{"formula": "LiCe₂HO₃", "sg": "#71", "xc": "r²SCAN", "E_form [eV/atom]": -2.74}
{"formula": "ZrTaCH", "sg": "#164", "xc": "PBE", "E_form [eV/atom]": -0.71}